With r²SCAN with HSE06's shift, we obtain for a-Ge15Sb25Te31Se29 (remark: a learned potential made the glass) a n at 1550 nm of 4.013.

Calculations on a-Ge9As16Te29Se46 with r²SCAN with HSE06's shift (remark: a learned potential made the glass) yield a n at 1550 nm of 3.181.